a-In2O3-Ga2O3 (32 mol% Ga2O3, balance In2O3) by r2SCAN with HSE06's shift (remark: a learned potential made the glass) -> refractive index n at λ = 633 nm 2.077
amorphous Si45N39C16 at 2.666 g/cm³ by r2SCAN with HSE06's shift (remark: a learned potential made the glass; this method failed a lab check: refractive index) -> refractive index n at λ = 633 nm 2.294
a-In2O3-Ga2O3-SiO2-ZnO (molar ratio 67.3:9.7:12.4:10.6) by r2SCAN with HSE06's shift (remark: a learned potential made the glass) -> refractive index n at λ = 633 nm 2.050
amorphous In65Sn27Mg8 oxide by r2SCAN with HSE06's shift (remark: a learned potential made the glass) -> refractive index n at λ = 633 nm 2.073
a-In2O3-GeO2-MgO (molar ratio 68.1:16.8:15.1) by r2SCAN with HSE06's shift (remark: a learned potential made the glass) -> refractive index n at λ = 633 nm 2.073
amorphous Si55C35H10 at 2.130 g/cm³ by r2SCAN with HSE06's shift (remark: a learned potential made the glass; this method failed a lab check: refractive index) -> refractive index n at λ = 633 nm 2.859